Simulation summary

## Sr2HoSbO6 in P2_1/c, #14, calculated at 300 K
r2SCAN results
lattice thermal conductivity: 3.5 W/(m·K)
lattice thermal conductivity without isotope scattering: 3.5 W/(m·K)
lattice thermal conductivity at a grain size of 100 nm: 2.5 W/(m·K)
lattice contribution to the thermal diffusivity: 1.5 mm²/s
C_V: 2.40 MJ/(m³ K)
heat-capacity-weighted anharmonic linewidth (% of frequency): 2.5

## YRhGe3 in I4mm
r2SCAN results
elastic stiffness constant C11: 169 GPa
elastic stiffness constant C12: 75.5 GPa
elastic stiffness constant C13: 81.7 GPa
elastic stiffness constant C33: 171 GPa
elastic stiffness constant C44: 36.5 GPa
elastic stiffness constant C66: 38.7 GPa

## Y3Pt2Zn4 in C2/m, #12
r2SCAN results
electronic DOS at the Fermi energy: 0.61 per eV per atom

## Au(111)/BaO(110) (rock salt structure) interface
r2SCAN+rVV10 results
remark: this method failed a lab check: a work of adhesion's change between two substrates
W_sep: 0.97 J m⁻²
adhesion work (no more than twice the surface energy of the metal): 0.97 J m⁻²
wetting angle: 102 deg

## Sc2Cu4Be3 in Fmmm, #69
r2SCAN results
interband imaginary permittivity ε″ at 0.5 eV: 72
interband imaginary permittivity ε″ at 0.75 eV: 31
interband imaginary permittivity ε″ at 1 eV: 32
interband imaginary permittivity ε″ at 1.25 eV: 25
interband imaginary permittivity ε″ at 1.5 eV: 21
interband imaginary permittivity ε″ at 2 eV: 11

## (NH4)2Fe(C2O4)Cl3·2H2O in P2_1/m, #11
r2SCAN+U+rVV10 results
calculated density: 1.83 g/cm³

## EuAuGe in Imm2, #44
r2SCAN results
Fermi-level density of states g(E_F) in the presence of SOC: 0.58 per eV per atom

## CaY2VO6 in P1, #1
r2SCAN+U results
formation energy from the elements: -3.4 eV per atom

## La2Pt2O7 in Fd-3m, #227
r2SCAN with spin–orbit coupling results
remark: The undoped crystal's own electrons and holes change the coefficient by 10 μV/K or more up to 10¹⁹ per cm³ at 900 K, and the second set's often at heavier doping and lower temperature too. Those values, of which some even have their sign reversed, hang on the gap, and on giving electrons and holes the same relaxation time. r2SCAN usually makes a gap too narrow. HSE06 gives these bands a gap of 2.43 eV; The holes are so heavy that they may hop rather than move in bands, which the calculation assumes
Seebeck coefficient S of the undoped material at 600 K: -881 μV/K
Seebeck coefficient S of the undoped material at 900 K: -601 μV/K

## NbTi3N4 in Pmmm, #47
GFN1-xTB (tight binding) results
lowest optical phonon frequency at Γ (imaginary shown as negative): 72.52 cm⁻¹

## NiPt in P-1
r2SCAN results
elastic stiffness constant C44: 74.0 GPa
elastic stiffness constant C55: 76.5 GPa
elastic stiffness constant C66: 83.2 GPa
elastic stiffness constant C14: -0.5 GPa
elastic stiffness constant C15: -21.2 GPa
elastic stiffness constant C16: -2.3 GPa

## InAl4PAs4 in R3m, #160, uniaxially strained by -0.75% along [0001]
PBEsol results
lowest optical phonon frequency at Γ (imaginary shown as negative): 39.25 cm⁻¹

## ScGaBr6 in Fm-3m
B3PW91 results
calculated band gap: 1.9 eV

## R-3m Ba3V2O8(0001) on P63mc GaN(11-20)
r2SCAN+rVV10 with HSE06 band edges results
VBM of Ba3V2O8 relative to GaN: -2.00 eV
CBM of Ba3V2O8 relative to GaN: 0.14 eV

## MnInCl6 in C2, #5
r2SCAN+U+rVV10 results
magnetisation μ_0M: 0.24 T

## K3Na2TiF9 in P-3m1
HSE06 results
calculated band gap: 4.6 eV

## AsO2 in Pc, #7
r2SCAN+rVV10 results
conduction-band mass along the layers: 1.4 mₑ
m*_DOS (electrons): 2.1 mₑ
effective density of states for electrons at T = 300 K: 7.7e+19 cm^-3
ΔE to next CB: 0.38 eV
hole mass: 2.0 mₑ
hole effective mass parallel to the layers: 2.8 mₑ

## CdPb2ZnO4 in Imm2, #44
LDA results
remark: doubtful
hole effective mass m_h* harmonically averaged over directions: 1.365 mₑ

## TlGaAl2As4 in P-421m
r2SCAN+rVV10 results
magnetic moment per atom: 0.0 Bohr magnetons per atom

## CaIn3Bi2 in C2/c, #15
r2SCAN+rVV10 results
normalized first moment of the occupied Bi 6p projected density of states about E_F: -2.61 eV

## Cr2Hf2C3 in R3m, #160
PBEsol results
remark: doubtful: the average over energy may be far from the value at the Fermi level itself, and can even change the other way
near-Fermi-level density of states (DOS, window half-width ≈ 0.2 eV): 0.311 states/eV per atom

## BiVO4 in I4_1/a, #88, at the lattice parameters of InVO4
MACE-MPA-0 (machine-learned potential) results
lowest optical phonon frequency at Γ (imaginary shown as negative): 48.94 cm⁻¹

## PdPt3As in Cmcm
r2SCAN results
interband imaginary permittivity ε″ at 0.5 eV: 84
interband imaginary permittivity ε″ at 0.75 eV: 50
interband imaginary permittivity ε″ at 1 eV: 37
interband imaginary permittivity ε″ at 1.25 eV: 31
interband imaginary permittivity ε″ at 1.5 eV: 22
interband imaginary permittivity ε″ at 2 eV: 18

## InYAuAg in F-43m
r2SCAN results
near-Fermi-level density of states (DOS, window half-width ≈ 0.2 eV): 0.348 states/eV per atom
shear modulus (VRH average): 26.01 GPa
VRH-averaged elastic modulus E: 71.45 GPa
C11: 111.4 GPa
C12: 85.56 GPa
C44: 41.43 GPa